Simulation summary

monoclinic Al24MnCr [#12]
functional: r2SCAN
stiffness matrix element C11: 174 GPa
stiffness matrix element C12: 40.3 GPa
stiffness matrix element C13: 30.1 GPa
stiffness matrix element C22: 164 GPa
stiffness matrix element C23: 40.7 GPa
stiffness matrix element C33: 174 GPa

rhombohedral MoNiO3 [#148], +2% biaxial strain parallel to (0001)
functional: LDA (VWN)
density of states N(E) averaged over approximately E_F ± 0.2 eV: 0.533 states/eV per atom
spin polarisation in the vicinity of the Fermi level: -2.33 %
largest atomic spin magnetic moment: 0.948 μ_B

rhombohedral SnScCo2O6 [#146]
functional: r²SCAN+U
shear modulus of elasticity: 81.7 GPa
E: 214 GPa
lateral contraction ratio ν: 0.31
crystal density: 5.85 g/cm³
B: 184 GPa
universal elastic anisotropy index: 0.06

monoclinic NbCrS5 [#11]
functional: r²SCAN+rVV10
maximum phonon frequency: 526 cm-1
mean phonon frequency: 252 cm-1
first-moment Debye temperature: 484 K
widest phononic band gap: 122 cm-1
zero-point vibrational energy (ZPVE): 46.9 meV per atom
mass-specific isochoric heat capacity at 298 K: 0.499 J/g·K

monoclinic YLuLi2Te4 [#10]
functional: r²SCAN+rVV10
formation energy: -1.45 eV atom⁻¹

MgTi4Ni5 [P4/mmm]
functional: r2SCAN
principal EFG component V_zz at the Mg site: -0.98 ×10²¹ V/m²
quadrupole asymmetry parameter for magnesium: 0.00
magnitude of e²qQ/h at the Mg site: 4.71 MHz
maximum magnesium nuclear quadrupole resonance (NQR) frequency: 1.41 MHz

tetragonal Ga2ZnGeN4 [#121], Zn vacancy (VZn), in equilibrium with the host's decomposition products
functional: r²SCAN with HSE06 band edges
E_form at the VBM (q = +4): 5.28 eV
E_form at the VBM (q = +2): 5.57 eV
E_form at the VBM (q = -1): 6.53 eV
E_form at the VBM (q = -2): 8.08 eV

orthorhombic carbon [#71]
functional: r²SCAN's bands fitted to HSE06's (with spin-orbit coupling)
E_g used (HSE06+SOC): 1.36 eV

trigonal SnInPdMg [#156]
functional: PBEsol
formation energy: -0.36 eV atom⁻¹

rhombohedral iron sesquioxide [#167]
functional: LDA
theoretical energy gap: 0.00 eV
lab value: band gap = 2.2 eV (hematite, direct)

orthorhombic Zn2SrO3 [#71], substitutional Al on the Zn site (AlZn), growth conditions most conducive to defect formation
functional: r²SCAN with HSE06 band edges
remark: further charges may be stable
E_form at the VBM (q = +1): -1.96 eV
E_form at the VBM (q = 0): 1.01 eV

cubic ZnCuCoTi [#216]
functional: HSEsol
volume per atom: 12.8 Å³/atom